Calculated properties

compound	space group	theory	result
BaCaZr2O6	Cmmm, #65	SevenNet-0 (machine-learned potential)	cell volume V (20 atoms) 292.9 Å³; volume per atom 14.64 Å³
Zr2IrGe2	C2/m, #12	r2SCAN	unit cell volume (Z = 4) 361.0 Å³
Au3Cr11O18	P-1, #2	r2SCAN+U	volume of the conventional unit cell (64 atoms) 678.4 Å³
FeNiSn2	P6/mmm, #191	PBEsol	unit cell volume (Z = 3) 203.4 Å³; volume per atom 16.95 Å³
Y6Pd4MgGa	I4/mmm	r2SCAN	unit cell volume (Z = 2) 542.4 Å³
Y3Mg3Zn2Ga	P-62m, #189	r2SCAN	unit cell volume (Z = 1) 204.2 Å³
LuCrF5	P4/m, #83	r2SCAN+U	unit-cell volume (7 atoms) 138.3 Å³
Cr2Al4O9	Pbam, #55	PBE+U	cell volume V (30 atoms) 330.3 Å³
CdZnS2	P-4m2	PBEsol	unit cell volume 87.24 Å³; number of formula units Z 1
HfZrRuN3	P3m1, #156	PBEsol	conventional cell volume (6 atoms) 64.69 Å³
LaPdAuAg	R3m, #160	HSE03	cell volume V (hexagonal axes, 12 atoms) 270.6 Å³
LuB3O6	C2, #5	MACE-MPA-0 (machine-learned potential)	unit cell volume (Z = 2) 251.2 Å³
Cu4O3	I41/amd, #141	LDA	cell volume 318.9 Å³; number of atoms in the cell 28
CdMgZn2Te4	I-4, #82	r2SCAN+D3(BJ)	unit cell volume 493.5 Å³; number of formula units Z 2; volume per atom 30.84 Å³
LiLaAg2	R-3m	mBEEF	cell volume V (hexagonal axes) 277.8 Å³; number of formula units Z 3
Na4Cr3USe8	R-3m, #166	r2SCAN	unit cell volume (hexagonal axes, Z = 3) 1074 Å³